DFT results

| Formula | Space group | Theory | Result |
|---|---|---|---|
| C₁₄Cs₂Te₃ | P1, #1 | r²SCAN | unit-cell volume (Z = 1) 416.7 Å³ |
| Au₅MgP | P4/mmm, #123 | OFR2 | unit cell volume (7 atoms) 122.5 Å³; volume per atom 17.50 Å³ |
| Al₃Ga₂Mg₃Pd | P6̄2m, #189 | PBEsol | cell volume V (Z = 1) 159.0 Å³ |
| AlAs₃In₂ | P3m1, #156 | r²SCAN | volume of the conventional unit cell 159.1 Å³; number of atoms in the cell 6; volume per atom 26.51 Å³ |
| CrGa₅Hf | P4/mmm, #123 | r²SCAN | conventional cell volume (7 atoms) 117.0 Å³ |
| Na₂Pd₃S₄ | Fddd, #70 | r²SCAN | unit-cell volume (Z = 8) 1488 Å³ |
| MgSe | R3m | LDA | conventional cell volume (hexagonal axes) 610.2 Å³; number of formula units Z 12 |
| Ga₂LaNi₂ | I4/mmm, #139 | r²SCAN | volume of the unit cell (10 atoms) 176.3 Å³ |
| Pb₄S₇SeTa₄ | Cm, #8 | r²SCAN | unit cell volume 711.3 Å³; number of atoms in the cell 32; volume per atom 22.23 Å³ |
| Cs₇Ga₄HfLu₃O₁₆ | P4̄, #81 | r²SCANh | cell volume V (31 atoms) 641.4 Å³ |
| AuLiPtTi | I4̄m2, #119 | r²SCAN | conventional cell volume (Z = 2) 120.9 Å³ |
| BrClCs₆Te₂ | P4mm, #99 | r²SCAN+rVV10 | unit-cell volume 494.5 Å³; number of formula units Z 1 |